Calculated properties

r2SCAN+rVV10 predicts that P1 Y3 [Pnma] has a main component Vzz of the EFG tensor at P of -2.19 ×10²¹ V/m² and an EFG asymmetry parameter η at the P site of 0.24.
DFT-r2SCAN gives SrNb2O6 (strontium metaniobate) [C2/m] an electron effective mass m* of 1.14 m_0.
r2SCAN+rVV10 gives C19H17NaO19Zn3 [P1] a hole effective mass mh* at 17° from the (100) normal of 8.6 m_0, a mh* at 11° from [011] of 24 m_0 and a hole effective mass at 19° from the normal to the ab plane of 40 m_0.
DFT-HSE06 predicts that P 2p3/2 in skutterudite iridium triphosphide has a core-level-to-VBM binding energy difference of 130.22 eV.
r2SCAN with HSE06 band edges gives the point defect Va(Zn) in Ba1 La2 S5 Zn1 [I4/mcm] (in the growth that favours it most) a defect formation enthalpy with the Fermi energy at midgap of 0.56 eV.
r2SCAN+rVV10 with HSE06 band edges gives the point defect Ga(Be) in Be(H2PO2)2 (beryllium phosphinate) [P41212] a PL FWHM (300 K, hole capture, initial charge 0) of 0.90 eV.
DFT-r2SCAN predicts that rutile-type zirconium(IV) oxide (+2% biaxial strain in the (001) plane) (remark: without LO-TO splitting) has a highest Γ-point phonon frequency of 744 cm-1. When unstrained ZrO2 (monoclinic, P21/c) is measured, the highest zone-centre phonon is 757 cm⁻¹ (highest Raman-active mode, Raman spectroscopy).
DFT-HSE06 predicts that Mg1 Pb2 S2 Se1(11-20) [P-3m1] (8.1 Å film) has an E_vac − E_CBM of 2.97 eV.
DFT-HSE06 gives the point defect Mg(Ag) (site 2 of 2) in Ag3 P1 Se4 [Pmn21] (1 in 12) a calculated largest energy gap near the Fermi level of 1.185 eV and a calculated E_gap (HOMO-LUMO) of 0.000 eV.
SCAN gives Fe5 Ga1 [P-3m1] a near-Fermi-level density of states (DOS, window half-width ≈ 0.2 eV) of 0.436 states/eV per atom, a spin polarization P close to the Fermi level of -18.33 % and a largest local magnetic moment (spin contribution) of 2.742 Bohr magnetons.
r2SCAN+rVV10 predicts that a two-dimensional structure of Ge1 Mn1 S4 [C2/m] (1 layer) has a cleaving energy of 0.30 J m⁻².
DFT-PBEsol gives Ge8 Ir6 Mo1 W1 [R3] (at 16 GPa) a near-Fermi-level density of states (DOS, window half-width ≈ 0.4 eV) of 0.546 states/eV per atom.
DFT-r2SCAN predicts that Ga2 Sr1 Zn4 [Cmmm] has an interband contribution to ε2 at 3 eV of 15 and an interband contribution to ε2 at 5 eV of 5.1.
DFT-HSE06 predicts that a random solid solution of PbxZn1−xSe (x = 0.867) [Fm-3m] has a calculated fundamental gap including spin–orbit effects of 0.75 eV.
DFT-r2SCAN predicts that Co1 Pt8 Rh2 [C2/m] has a plasma frequency of 4.77 eV, an rms electron group velocity at EF of 3.34 ×10⁵ m/s, a bulk resistivity × electron mean free path of 8.41 ×10⁻¹⁶ Ω m², a plasma frequency along the direction where it is lowest of 4.27 eV, a largest principal plasma frequency of 5.29 eV and a ρ0λ along the best axis of 6.97 ×10⁻¹⁶ Ω m².
DFT-r2SCAN predicts that Ag1 Fe1 Zn2 [P4/mmm] has an average Bader charge of Fe of 0.11 e, an average Bader charge of Ag of -0.21 e and an average Bader charge of Zn of 0.05 e.